Simulation summary

r²SCAN predicts that a (110)-oriented surface of SrAu$_4$Cd$_2$ (I4/mmm) (a half layer of Au termination above 2 Cd) has a work function of 4.34 eV.
r²SCAN gives a (310)-oriented surface of Mg$_{13}$Al$_{16}$ (I-43m) a work function of 3.90 eV.
PBEsol predicts that a (110)-oriented surface of TiTa$_3$Nb$_2$ (Cmmm) has a work function of 3.96 eV.
r²SCAN gives a (11-20)-oriented surface of Ca$_2$Ni$_{12}$P$_7$ (P-6) (Ca (out of Ca$_2$P) termination above NiP and P) a work function of 3.38 eV.
r²SCAN gives a (100)-oriented surface of Hf$_2$GaSb$_3$ (P-4m2) (HfSb$_2$ termination above HfGaSb) a work function of 4.35 eV.
r²SCAN predicts that a (100)-oriented surface of Rh$_4$In$_3$Ga (P4/mmm) (a half layer of Rh termination above In$_3$Ga) has a work function of 3.98 eV.
r²SCAN gives a (110)-oriented surface of Nb$_5$Bi (Cmmm) (Nb termination above Nb, Nb, Nb and Nb) a work function of 3.99 eV.
PBEsol predicts that a (10-11)-oriented film of MgPd$_6$Ga$_8$ (≈12-Å-thick layer with the outermost Ga substituted by Al, indices in the ordered crystal's lattice basis) has a work function of 4.48 eV.
PBEsol gives a (101)-oriented surface of W$_3$MoCr$_2$ (P4/mmm) (11.6 Å thick layer) a work function of 4.26 eV.
r²SCAN gives a (100)-oriented surface of Nb$_6$O (Pmma) a work function of 3.36 eV.
r²SCAN gives the (0001) surface of sudburyite (PdSb) (P63/mmc) (ending in half a plane of Sb over Pd) a work function of 4.84 eV.
r²SCAN gives a (01-12)-oriented surface of shandite-type Ni$_3$Tl$_2$S$_2$ (NiTl$_2$ termination above S) a work function of 3.90 eV.
r2SCAN+rVV10 predicts that a (001)-oriented surface of Ag$_2$Te$_3$S (Cc) (Te termination above Te and S) has a work function of 5.53 eV.
r²SCAN predicts that the (10-14) surface of La2O (R-3m) has a work function of 2.61 eV.
PBEsol predicts that a (010)-oriented surface of Mg$_8$Au$_3$Bi$_2$ (Cmmm) (14.6 Å thick layer) has a work function of 4.36 eV.
r²SCAN predicts that a (102)-oriented surface of BaAgO$_2$ (P4/mmm) has a work function of 4.50 eV.